Calculated properties

r²SCAN+rVV10 predicts that W$_{3}$Te$_{4}$Se$_{2}$ (No. 156) has a calculated lowest direct bandgap including spin-orbit interaction of 0.22 eV.
r²SCAN+rVV10 predicts that C11H11ClNO5Re (Pc) has a calculated lowest direct bandgap including spin-orbit interaction of 2.93 eV.
r²SCAN+rVV10 gives Ag3VTe4 (P-43m) a calculated lowest direct bandgap including spin-orbit interaction of 0.90 eV.
r²SCAN+rVV10 gives CsTl$_{2}$LaCl$_{6}$ (No. 146) a calculated lowest direct bandgap including spin-orbit interaction of 4.26 eV.